Calculated properties

When La4SbAsTe2 [P2/m, no. 10] is calculated with r2SCAN+rVV10, the average Bader volume of La is 24.3 Å³, the average Bader volume of Sb is 42.8 Å³, the average Bader volume of As is 37.0 Å³ and the average Bader volume of Te is 43.4 Å³. When SrMgCd2F8 (strontium magnesium cadmium fluoride) [P2/m, no. 10] is calculated with r²SCAN, the average Bader volume of Sr is 17.2 Å³, the average Bader volume of Mg is 4.6 Å³, the average Bader volume of Cd is 14.7 Å³ and the average Bader volume of F is 15.8 Å³. We ran r²SCAN on the Pt-Cu-Zn compound PtCu2Zn3 [P-3m1, no. 164] and found that its average Bader volume of Pt is 19.6 Å³, its average Bader volume of Cu is 12.4 Å³ and its average Bader volume of Zn is 11.4 Å³. We ran r²SCAN on Fe2Pd2Pt [Immm] and found that its average Bader volume of Fe is 10.4 Å³, its average Bader volume of Pd is 15.6 Å³ and its average Bader volume of Pt is 18.5 Å³.